Calculated properties

r2SCAN with HSE06's shift run on amorphous Ga12Ge6Te82 (remark: a learned potential made the glass) finished: refractive index at 1550 nm = 4.333
r2SCAN with HSE06's shift run on amorphous Ge22Sb14Sn5Se59 (remark: a learned potential made the glass) finished: refractive index at 1550 nm = 3.014
r2SCAN with HSE06's shift run on amorphous Ge36P13Te51 (remark: a learned potential made the glass) finished: refractive index at 1550 nm = 4.474
r2SCAN with HSE06's shift run on amorphous Ge25Se63Te12 (remark: a learned potential made the glass) finished: refractive index at 1550 nm = 2.653